First-principles data

Na3AgF3Br [Pm-3m]; r2SCAN0; cell volume: 134.8 Å³; number of formula units Z: 1
β-BaCu₂S₂; r2SCAN meta-GGA; cell volume (Z = 2): 191.0 Å³
Sn₆GeSi₅ [P3m1]; PET-MAD-S 1.6 (machine-learned potential); cell volume: 330.8 Å³; number of atoms in the cell: 12
Ti₉SnSi₂C₆ [P3̄m1]; r2SCAN meta-GGA; cell volume: 224.3 Å³; number of formula units Z: 1
PdAg [Fd3̄m]; EAM (force field); cell volume: 502.0 Å³; number of atoms in the cell: 32
Na₂IrO₃ [C2/m]; DFT (PBEsol); cell volume (Z = 4): 270.1 Å³
KBaBiI₆ [P312]; DFT (PBEsol); cell volume (9 atoms): 441.5 Å³; volume per atom: 49.06 Å³
ScAlN₂ [R3̄m]; WC; cell volume (hexagonal axes): 118.0 Å³; number of formula units Z: 3; volume per atom: 9.830 Å³